formula & symmetry & system & theory & E(ε) − E(0) [meV atom⁻¹] & uniaxial stress (tension positive) [GPa] \\
\hline
ordered Si0.5Ge0.5 & Ama2 & uniaxial strain ∥ [100]: +1.6% & DFT-LDA & 2.361 & 2.259 \\